CuAl in Pm-3m; N12; energy of formation -0.13 eV per atom [observed: CuAl (C2/m): formation enthalpy = -9.8 kcal/mol (298 K)]
NaMgRhH$_{6}$ in P-31c; r2SCAN; energy of formation -0.35 eV per atom
Hf$_{2}$PdP in Cmcm; PBEsol; energy of formation -0.89 eV per atom
LiPa$_{3}$O$_{8}$ in Pm-3m; HSE06; energy of formation -3.60 eV per atom
BaMg4Au in Pmma; r2SCAN; energy of formation -0.33 eV per atom
Rb$_{2}$Zr$_{9}$N$_{9}$ in P4/nmm; r²SCAN+rVV10; energy of formation -1.72 eV per atom
Tb$_{3}$CoGaS$_{7}$ in P6$_{3}$; r2SCAN; energy of formation -1.75 eV per atom
RbMgBrCl$_{2}$ in P4/mmm; r²SCAN+rVV10; energy of formation -2.14 eV per atom
Ra$_{3}$Ca$_{2}$Si$_{2}$N$_{6}$ in C2/c; r2SCAN; energy of formation -1.11 eV per atom
MoPt2Cu in P4/mmm; r2SCAN; energy of formation -0.31 eV per atom
La3Rh4Sb4 in Immm; r2SCAN; energy of formation -1.02 eV per atom
FeVW$_{4}$Se$_{12}$ in Pm; r2SCAN; energy of formation -0.55 eV per atom
Cu$_{2}$PtSi in P4/nmm; r2SCAN; energy of formation -0.23 eV per atom
FeCoIr$_{2}$Be$_{2}$Si$_{2}$ in P-4m2; r2SCAN; energy of formation -0.56 eV per atom
Ca$_{7}$Ge$_{3}$N$_{2}$ in Cmmm; r2SCAN; energy of formation -0.86 eV per atom
Tl3PS4 in Pnma; rVV10; energy of formation -0.45 eV per atom
Ca$_{2}$Mg$_{3}$Cu in P6$_{3}$/mmc; r2SCAN; energy of formation -0.07 eV per atom
AgP$_{3}$Se$_{6}$ in C2; r²SCAN+rVV10; energy of formation -0.08 eV per atom
CaPdCuGe2 in I-4m2; PBEsol; energy of formation -0.57 eV per atom
GdTbAg$_{2}$Te$_{4}$ in Cmm2; r²SCAN+rVV10; energy of formation -1.07 eV per atom
K2SrI4 in C2/m; HSE06 (remark: doubtful: it includes the strain energy of another functional's geometry); energy of formation -1.79 eV per atom
CuAsF$_{5}$ in C2/c; r²SCAN+rVV10; energy of formation -2.05 eV per atom
Ta$_{2}$W$_{3}$TiC$_{6}$ in P4mm; r2SCAN; energy of formation -0.32 eV per atom
Sn6Se5S in C2/m; r²SCAN+rVV10; energy of formation -0.43 eV per atom